Calculated properties

Crystal, Functional, N type limit below conduction band [eV]
tetragonal zircon bismuth vanadium tetraoxide, r2SCAN with HSE06 band edges, 0.57